First-principles data

Q: What does r²SCAN+rVV10 with HSE06 band edges give for the V_P defect in SrCa2P2 (No. 164) (remark: further charges may be stable)?
A: The zero-phonon energy for electron capture at a centre of charge +2 is 1.37 eV, the Franck–Condon relaxation energy on electron trapping by the +2 charge state is 0.33 eV, the average phonon energy for electron capture in charge state +2 is 23 meV, the Huang–Rhys factor (lower bound) for electron capture in the +2 charge state is 14.6, the classical nonradiative multiphonon (NMP) barrier for electron capture in charge state +2 is 0.81 eV and the emission peak energy for radiative electron capture in charge state +2 is 1.04 eV.

Task: estimate the r²SCAN with HSE06 band edges result for the Al_Si defect in Zn2SiO4-II (remark: further charges may be stable).
Answer: zero-phonon energy for electron capture at a centre of charge 0 3.09 eV, Franck–Condon relaxation energy on electron trapping by the 0 charge state 1.05 eV, average phonon energy for electron capture in charge state 0 59 meV, Huang–Rhys factor (lower bound) for electron capture in the 0 charge state 17.7, classical nonradiative multiphonon (NMP) barrier for electron capture in charge state 0 0.99 eV and emission peak energy for radiative electron capture in charge state 0 2.04 eV

Q: What does r²SCAN with HSE06 band edges give for Si vacancy in Ag2ZnSiS4 (Pc) (remark: further charges may be stable)?
A: The zero-phonon energy for electron capture at a centre of charge 0 is 1.55 eV, the Franck–Condon relaxation energy on electron trapping by the 0 charge state is 1.75 eV, the average phonon energy for electron capture in charge state 0 is 21 meV and the classical nonradiative multiphonon (NMP) barrier for electron capture in charge state 0 is 0.01 eV.

Task: estimate the r²SCAN with HSE06 band edges result for the Mg_Ga defect in MgGa2O4 (No. 91) (4b position, fractional coordinates 0.5, 0.24, 0).
Answer: zero-phonon energy for electron capture at a centre of charge 0 3.32 eV, Franck–Condon relaxation energy on electron trapping by the 0 charge state 1.14 eV, average phonon energy for electron capture in charge state 0 60 meV, Huang–Rhys factor (lower bound) for electron capture in the 0 charge state 19.1, classical nonradiative multiphonon (NMP) barrier for electron capture in charge state 0 1.04 eV and emission peak energy for radiative electron capture in charge state 0 2.18 eV